Computed values

MnRuIr6 (space group P-6m2) by DFT (r2SCAN) -> Mn 3d projected DOS at the Fermi level (states/eV per Mn atom) 0.46, Ru 4d projected DOS at the Fermi level (states/eV per Ru atom) 1.03, Ir 5d projected DOS at the Fermi level (states/eV per Ir atom) 0.80